largely disordered Cd/Al2O3 interface, with 2 interfacial O atoms per nm² by r²SCAN (remark: a learned potential made the glass) => work function of the parted electrode 4.879 eV, unrelaxed work of separation 2.055 J/m²
Nb3Os/ZrO2 interface by r²SCAN (remark: a learned potential made the glass) => work function of the parted electrode 3.84 eV, unrelaxed work of separation 3.42 J/m²
Sc3In on amorphous HfO2 by r²SCAN (remark: a learned potential made the glass) => work function of the parted electrode 3.193 eV, unrelaxed work of separation 3.866 J/m²
ScW/Al2O3 interface by r²SCAN (remark: a learned potential made the glass) => work function of the parted electrode 3.08 eV, unrelaxed work of separation 3.89 J/m²